DFT-r2SCAN run on Sr2SnO(PO4)2 (C2/c, monoclinic) finished: stiffness matrix element C46 = 3.3 GPa
DFT-r2SCAN run on ScIn3O6 (R-3, rhombohedral) finished: formation energy = -2.32 eV atom⁻¹
SevenNet-l3i5 (machine-learned potential) run on WRhAl (P3_112, trigonal) finished: single-crystal elastic constant C44 = 37.00 GPa, polycrystalline Poisson's ratio ν (Hill average) = 0.394, isotropic aggregate VP = 5.002 km/s, transverse sound velocity vt of the polycrystalline aggregate = 2.091 km/s, ΘD (elastic) = 285.9 K
DFT-HSE06 run on GaAlN2 (Pmc2_1, orthorhombic) finished: computed direct band gap = 4.38 eV, bandgap calculated with spin–orbit coupling (SOC) = 4.38 eV
DFT-r2SCAN run on La2Ni4ZnSb3 (P-4m2, tetragonal) finished: interband part of Im ε(ω) at a photon energy of 3 eV = 8.9, interband part of Im ε(ω) at a photon energy of 5 eV = 8.1
DFT-r2SCAN run on FeRh2Cd (P4/mmm, tetragonal) finished: net magnetic moment μ = 1.15 μB/atom
DFT-r2SCAN run on Ca2MnIr2 (C2/c) finished: manganese 3d occupation number per atom = 5.6, band center ε_3d − EF of occupied Mn states = -2.98 eV, iridium 5d occupation number per atom = 8.5, band center ε_5d − EF of occupied Ir states = -2.45 eV
DFT-r2SCAN run on Sc6Co2Al (Immm, orthorhombic) finished: formation energy = -0.25 eV atom⁻¹